Simulation summary

Crystal & Symmetry & Case & Theory & Remark & Result \\
\hline
amorphous SiO$_{2}$/Al$_{2}$O$_{3}$-doped SnO$_{2}$ (12.5 mol% SiO$_{2}$ and 4.2 mol% Al$_{2}$O$_{3}$) & - & - & r2SCAN+rVV10 & a learned potential made the glass; this method failed its lab check; its conductivities tend to be low & 600 K thermal conductivity by the Allen-Feldman (AF) method 0.870 W/(m·K) \\
Na$_{2}$Se$_{2}$ & P6$_{3}$/mmc & n-type conduction & HSE06 + spin-orbit coupling & - & peak τ-scaled power factor σS²/τ at room temperature 2.4 ×10¹⁰ W/(m K² s); peak τ-scaled power factor σS²/τ at 600 K 7.5 ×10¹⁰ W/(m K² s) \\
(0 0 1)-oriented Nb$_{7}$P$_{4}$ surface & C2/m & Nb-terminated, with NbP beneath & r2SCAN meta-GGA & - & work function φ 3.49 eV \\
CuAl$_{x}$Fe$_{1-x}$S$_{2}$ (x = 0.25) & I-42d & configurationally random alloy & r2SCAN meta-GGA & - & mean abs. μ$_{spin}$ in Fe spheres 3.39 μ_B \\